Task: estimate the DFT-PBEsol result for NiFe [R-3m, No. 166].
Answer: density 8.855 g/cm³, mean distance to the nearest neighbour 2.469 Å, lattice constant a 2.469 Å, lattice constant c 12.21 Å and mean distance from the Ni site to its 12 nearest neighbours 2.477 Å
When NiFe (tetrataenite, P4/mmm) is measured, the density is 8.28 g/cm³.

Q: What does DFT-r2SCAN give for Sn<sub>2</sub>ZnSr<sub>2</sub> [C2/m, No. 12]?
A: The interband ε2 (0.5 eV) is 12, the interband ε2 (0.75 eV) is 15, the interband ε2 (1 eV) is 13, the interband ε2 (1.25 eV) is 15, the interband ε2 (1.5 eV) is 18 and the interband ε2 (2 eV) is 22.

Task: estimate the DFT-r2SCAN result for RuSr<sub>2</sub>O<sub>4</sub> [I4<sub>1</sub>/acd, No. 142].
Answer: bulk over shear modulus 2.24, longitudinal sound speed 6.27 km/s, transverse sound speed 3.32 km/s, mean sound speed 3.71 km/s, Debye temperature 462 K and minimum lattice thermal conductivity 1.3 W/(m K)
As measured, RuSr2O4 (I4/mmm) has a Debye temperature of 417 K (polycrystal, calorimetric, low-temperature limit, fit 4-12 K, relaxation calorimetry).

Q: What does r²SCAN+rVV10 give for Ag<sub>2</sub>SbCl<sub>8</sub> [C2/m, No. 12]?
A: The states at the Fermi level is 0.15 per eV per atom.